Computed values

TaSiC2 (space group P-6m2) was studied in PBEsol, where its volume of the unit cell equals 46.74 Å³ and its number of atoms in the cell equals 4. Within r2SCAN+D4, wurtzite GaAs (space group P63mc) is found to have a unit-cell volume of 89.91 Å³, a number of atoms in the cell of 4 and a volume per atom of 22.48 Å³.